tetragonal CaIn8 (I4/mmm, No. 139) by DFT (r2SCAN) => intraband plasma frequency 5.77 eV, Fermi-surface rms average of v_F 8.39 ×10⁵ m/s, ρ_0λ product 13.7 ×10⁻¹⁶ Ω m², lowest Drude plasma frequency 5.64 eV, largest principal value of ω_p 6.01 eV, product of resistivity and electron mean free path along the most favourable axis 12.5 ×10⁻¹⁶ Ω m²
monoclinic TiMnPd4 (C2/m, No. 12) by DFT (r2SCAN) => intraband plasma frequency 3.32 eV, Fermi-surface rms average of v_F 3.70 ×10⁵ m/s, ρ_0λ product 18.0 ×10⁻¹⁶ Ω m², lowest Drude plasma frequency 2.28 eV, largest principal value of ω_p 4.08 eV, product of resistivity and electron mean free path along the most favourable axis 13.7 ×10⁻¹⁶ Ω m²